Computed values

DFT-r2SCAN gives ScPt2Si3 (scandium platinum silicide) in C2/m a mean atomic volume of 15.9 Å³/atom.
DFT-r2SCAN predicts that Sr2Mg5As3N2 in I4/mmm has a Drude plasma frequency of 1.98 eV, a Fermi velocity v_F (rms) of 2.90 ×10⁵ m/s, a product of electrical resistivity ρ and carrier mean free path λ of 37.8 ×10⁻¹⁶ Ω m², a minimum unscreened plasma frequency of 1.07 eV, a maximum plasma energy ħω_p of 2.30 eV and a ρλ product along the best axis of 28.0 ×10⁻¹⁶ Ω m².
phonons alone in r²SCAN, at 300 K gives Zr3Cu4Si2 (zirconium copper silicide) in P-62m an electron mean free path λ at 300 K (r2SCAN, with any SOC correction) of 4.9 nm and a ρ_ph(300 K) of 77.33 μΩ-cm.
r²SCAN+rVV10 gives Ba2Y3S6 (barium yttrium sulfide) in C2/m a zz component of the Ba electric-field-gradient tensor in its principal axis system of -9.94 ×10²¹ V/m², an EFG asymmetry parameter η at the Ba site of 0.01, a magnitude of the Ba quadrupole coupling constant of 56.7 MHz and a highest zero-field quadrupole resonance frequency of the Ba nuclei of 28.3 MHz.
r²SCAN + SOC gives p-type conduction in aluminium thiophosphate (AlPS4) in I222 a Seebeck coefficient α for a doping density of 1e+18/cm³ at 300 K of 641 uV/K, a Seebeck coefficient α for a doping density of 1e+19/cm³ at 300 K of 444 uV/K, a Seebeck coefficient α for a doping density of 1e+20/cm³ at 300 K of 251 uV/K and a Seebeck coefficient α for a doping density of 1e+21/cm³ at 300 K of 91 uV/K.
DFT-HSE06 predicts that BaOs(PO4)2 in C2/m has a calculated direct gap E_g^dir of 2.18 eV.
DFT-HSE06 gives ZnMn2SnO6 (zinc manganese tin oxide) in R3 an electronic part of the relative permittivity (ε_el) of 6.49, a refr. index of 2.55, a birefringence of 0.092, a sub-gap reflectivity R of 0.190 and an α_e of 16.8 Å³ per formula unit.
DFT-r2SCAN predicts that Ba8SrAg2 in C2/m has a J_s of 0.028 T and a DOS spin polarization at E_F of 7 %.
DFT-HSE06 predicts that RbNi2F6 in Fd-3m has a magnitude of the largest Ni magnetic moment within atomic spheres of 1.44 Bohr magnetons.
DFT-r2SCAN predicts that CsCu2Se2 in I4/mmm has a L* of 53, an a* value of -8, a colour coordinate b* of 16 and a C* of 18.
DFT-r2SCAN gives Ti4CuSnC2 (titanium copper tin carbide) in P-6m2 a partial DOS of Ti 3d states at E_F per eV and Ti atom of 0.85, a partial DOS of Cu 3d states at E_F per eV and Cu atom of 0.16, a partial DOS of Sn 5s states at E_F per eV and Sn atom of 0.015, a partial DOS of Sn 5p states at E_F per eV and Sn atom of 0.13 and a partial DOS of C 2p states at E_F per eV and C atom of 0.075.
DFT-r2SCAN gives alpha-disodium disilicate an rms displacement of Na along the a axis at 298 K of 0.105 Å, an rms displacement of Na along the b axis at 298 K of 0.111 Å, an rms thermal displacement of Na atoms parallel to c at 298 K of 0.125 Å, an rms displacement of Si along the a axis at 298 K of 0.079 Å, an rms displacement of Si along the b axis at 298 K of 0.073 Å and an rms thermal displacement of Si atoms parallel to c at 298 K of 0.082 Å.
DFT-HSE06 predicts that RbLiH2Br2Cl2 in C2 (C2 order with 22% unlike pairs) has a mean atomic volume of 26.7 Å³/atom.
DFT-r2SCAN gives InGaPSb in P3m1 an a-axis length of 4.242 Å, a lattice parameter c of 6.993 Å, a ρ of 5.141 g/cm^3 and a mean NN distance of 2.491 Å.
DFT-r2SCAN predicts that the (0001) surface of Fe6ZnInN2 in R-3m has a γ_surf of 1.50 J m-2.
DFT-r2SCAN predicts that SrCa5Cd4 in P4/mmm has a width of the hyperbolic region of 0.00 eV and an interband ε_2 averaged over 800–2500 nm of 15.
r²SCAN+rVV10 with HSE06 band edges gives a native S interstitial in Sb2Te2S in R-3m (in the growth regime where the defect forms most readily) a formation energy ΔE_f with the Fermi level at the center of the bandgap of 1.98 eV.
DFT-r2SCAN gives the (001) face of Ta-Rh compound TaRh2 in Pnma (outermost layer Rh, subsurface Ta) a work function φ of 4.24 eV.
DFT-r2SCAN gives KLiMgO2 (potassium lithium magnesium oxide) in C2/m a mean K Bader volume of 18.5 Å3, a mean Li Bader volume of 2.9 Å3, a mean Mg Bader volume of 5.2 Å3 and a mean O Bader volume of 19.0 Å3.
r²SCAN+rVV10 gives Cs2ThBr4Cl2 in C2/m a zz component of the Cs electric-field-gradient tensor in its principal axis system of 0.58 ×10²¹ V/m², an EFG asymmetry parameter η at the Cs site of 0.76, a magnitude of the Cs quadrupole coupling constant of 0.048 MHz, a highest zero-field quadrupole resonance frequency of the Cs nuclei of 0.010 MHz, a zz component of the Th electric-field-gradient tensor in its principal axis system of -13.6 ×10²¹ V/m² and an EFG asymmetry parameter η at the Th site of 0.10.
DFT-r2SCAN predicts that Zr30In4BCBi18 in P31m has a formation energy of -0.49 eV atom⁻¹.
DFT-r2SCAN gives the Hf-Ti-Ru compound HfTi4Ru5 in P4/mmm a Fermi-level DOS including spin-orbit effects of 0.22 per eV per atom and an atomization energy per atom with SOC of 6.34 eV atom⁻¹.
DFT-r2SCAN gives the Rh-Cu-Al compound RhCu4Al5 in P4/mmm a mean atomic volume of 13.0 Å³/atom.
DFT-r2SCAN predicts that LuBiRu2O7 in Imma has a 6p-projected electron count per Bi site in the occupied bands of 1.2, a mean energy of the filled bismuth 6p states measured from the valence band edge of -5.45 eV, a 4d-projected electron count per Ru site in the occupied bands of 5.9, a mean energy of the filled ruthenium 4d states measured from the valence band edge of -3.55 eV, a 2p-projected electron count per O site in the occupied bands of 4.9 and a mean energy of the filled oxygen 2p states measured from the valence band edge of -4.52 eV.